Calculations on aluminium sulphide [P-31m] (no spin) with r2SCAN+rVV10 yield a volume of 20.4 Å³ per atom.
With DFT (r2SCAN), we obtain for the (201) surface of Cr2Rh5 [C2/c] an E_vac − E_F of 4.86 eV.